Computed values

Within OFR2, cubic Cr-Au compound CrAu$_3$ in Pm$\bar{3}$m (remark: not the ground state) is found to have a mean atomic volume of 17 Å3/atom. Within r2SCAN+U, orthorhombic La$_2$Mo$_2$O$_7$ (lanthanum molybdenum oxide) in Pnnm is found to have a net magnetic moment μ of 0.0 Bohr magnetons per atom. Within r2SCAN, tetragonal Ba$_3$Nb$_2$O$_5$S$_2$ in I4/mmm is found to have a Nb-site V$_{zz}$ of -1.05 ×10²¹ V/m², a quadrupole asymmetry parameter for niobium of 0.00, an absolute value of the nuclear quadrupole coupling constant of niobium of 8.10 MHz, a highest pure quadrupole resonance frequency of niobium of 1.35 MHz, a S-site V$_{zz}$ of 4.61 ×10²¹ V/m² and a quadrupole asymmetry parameter for sulfur of 0.00. Within r2SCAN shifted to the HSE06 gap, rhombohedral NaLi$_2$AsF$_6$ in R3 is found to have an ordinary refractive index at 589 nm of 1.57 and a RI at 589 nm (along c) of 1.51. triclinic C$_7$H$_{12}$Ag$_3$N$_3$O$_6$S in P$\bar{1}$ was studied in r2SCAN+rVV10, where its mean Bader charge on silver atoms equals 0.55 e, its mean Bader charge on carbon atoms equals 0.30 e, its mean Bader charge on oxygen atoms equals -1.32 e, its mean Bader charge on nitrogen atoms equals -1.17 e, its mean Bader charge on hydrogen atoms equals 0.36 e and its mean Bader charge on sulfur atoms equals 3.37 e. Within r2SCAN+rVV10 with HSE06 band edges, the rhombohedral CaCN$_2$(01$\bar{1}$2)/rhombohedral Bi$_2$Te$_2$Se(0001) heterojunction is found to have a band offset CBM(film) − CBM(substrate) of 4.35 eV. Within r2SCAN, CoBe2 in Cmcm is found to have a ρλ along the worst axis of 16.3 ×10⁻¹⁶ Ω m². amorphous Si$_{0.51}$Ca$_{0.49}$O$_x$ was studied in r2SCAN+rVV10 (remark: a learned potential made the glass; this method failed its lab check; its conductivities tend to be low), where its κ$_{AF}$(600 K) equals 0.940 W/mK.